Simulation summary

Zn5Mg6 in C2/m, no. 12 by r2SCAN => Zn 3d partial density of states at the Fermi level per eV per Zn atom 0.004
Sc2AsTe in R-3m, no. 166 by r2SCAN => Sc 3d partial density of states at the Fermi level per eV per Sc atom 0.82, As 4s partial density of states at the Fermi level per eV per As atom 0.004, As 4p partial density of states at the Fermi level per eV per As atom 0.053, Te 5s partial density of states at the Fermi level per eV per Te atom 0.004, Te 5p partial density of states at the Fermi level per eV per Te atom 0.078
FeMn8Nb3 in P3m1, no. 156 by r2SCAN => Nb 4d partial density of states at the Fermi level per eV per Nb atom 0.70, Mn 3d partial density of states at the Fermi level per eV per Mn atom 0.51, Fe 3d partial density of states at the Fermi level per eV per Fe atom 0.59
SnNi2La in Pnma, no. 62 by r2SCAN => La 5d partial density of states at the Fermi level per eV per La atom 0.44, La 4f partial density of states at the Fermi level per eV per La atom 0.039, Ni 3d partial density of states at the Fermi level per eV per Ni atom 0.31, Sn 5s partial density of states at the Fermi level per eV per Sn atom 0.011, Sn 5p partial density of states at the Fermi level per eV per Sn atom 0.23
NpSi in Cmcm, no. 63 by r2SCAN => Np 6d partial density of states at the Fermi level per eV per Np atom 0.62, Np 5f partial density of states at the Fermi level per eV per Np atom 0.49, Si 3p partial density of states at the Fermi level per eV per Si atom 0.20
SrCu2BSe4 in I-42m by r2SCAN => Sr 4d partial density of states at the Fermi level per eV per Sr atom 0.085, Cu 3d partial density of states at the Fermi level per eV per Cu atom 0.69, B 2p partial density of states at the Fermi level per eV per B atom 0.081, Se 4p partial density of states at the Fermi level per eV per Se atom 0.59
Co3MnH4 in Pm-3m, no. 221 by r2SCAN => Mn 3d partial density of states at the Fermi level per eV per Mn atom 0.24, Co 3d partial density of states at the Fermi level per eV per Co atom 0.45, H 1s partial density of states at the Fermi level per eV per H atom 0.042
Sn3Au4AgCa2 in P-4m2, no. 115 by r2SCAN => Ca 3d partial density of states at the Fermi level per eV per Ca atom 0.34, Ag 4d partial density of states at the Fermi level per eV per Ag atom 0.059, Au 5d partial density of states at the Fermi level per eV per Au atom 0.10, Sn 5s partial density of states at the Fermi level per eV per Sn atom 0.049, Sn 5p partial density of states at the Fermi level per eV per Sn atom 0.58
Sc3Cu2Al7 in R-3m by r2SCAN => Sc 3d partial density of states at the Fermi level per eV per Sc atom 0.97, Cu 3d partial density of states at the Fermi level per eV per Cu atom 0.066, Al 3p partial density of states at the Fermi level per eV per Al atom 0.20
Ti2P in Pnma, no. 62 by r2SCAN => Ti 3d partial density of states at the Fermi level per eV per Ti atom 1.07, P 3p partial density of states at the Fermi level per eV per P atom 0.072
Sn4Ag3MgSr2 in P-4m2, no. 115 by r2SCAN => Sr 4d partial density of states at the Fermi level per eV per Sr atom 0.31, Ag 4d partial density of states at the Fermi level per eV per Ag atom 0.084, Sn 5s partial density of states at the Fermi level per eV per Sn atom 0.051, Sn 5p partial density of states at the Fermi level per eV per Sn atom 0.66
Ir2TiHfCa in I-4m2, no. 119 by r2SCAN => Ca 3d partial density of states at the Fermi level per eV per Ca atom 0.35, Hf 5d partial density of states at the Fermi level per eV per Hf atom 0.86, Ti 3d partial density of states at the Fermi level per eV per Ti atom 1.36, Ir 5d partial density of states at the Fermi level per eV per Ir atom 0.20